Compound  Space group  Method  Remark  Energy of mixing from GaN and BN in the F-43m structure [meV/atom]
tetragonal GaBN₂  P4̄m2  r2SCAN+D3(BJ)  doubtful: the cell and its end members may not have kept one structure  368.4